Calculations on In7P2As2Sb3 [R3m] with PET-OMat-S (machine-learned potential) yield a mean atomic volume of 31.6 Å³/atom.
Calculations on FrLa(SeO3)2 [C2/c] with r2SCAN meta-GGA yield a mean atomic volume of 19.1 Å³/atom.
Calculations on Li3HoBi2S6 [C2/m] with r2SCAN meta-GGA yield a mean atomic volume of 21.1 Å³/atom.
Calculations on In3AlSb4 [Cm] with GGA-PBEsol yield a mean atomic volume of 33.2 Å³/atom.
With r2SCAN meta-GGA, we obtain for TlPu3F10 [C2/m] a mean atomic volume of 15.9 Å³/atom.
With r2SCAN meta-GGA, we obtain for Mg2Co3Ni [R-3m] a mean atomic volume of 13.2 Å³/atom.
With r2SCAN meta-GGA, we obtain for Ca2AsN3 [Cmce] a mean atomic volume of 13.7 Å³/atom.
Calculations on Pt3Li2 [P-3m1] with r2SCAN+SOC yield a mean atomic volume of 14.0 Å³/atom.
Calculations on TiRuP [P-62m] with r2SCAN meta-GGA yield a mean atomic volume of 13.7 Å³/atom.
Calculations on Ag3Cu [P63/mmc] with r2SCAN+rVV10 yield a mean atomic volume of 15.7 Å³/atom.
With PET-MAD-S 1.6 (machine-learned potential), we obtain for ZrNbIr10 [C2/m] a mean atomic volume of 14.9 Å³/atom.
With BLYP, we obtain for TaAl2 [Cmmm] a mean atomic volume of 16.9 Å³/atom.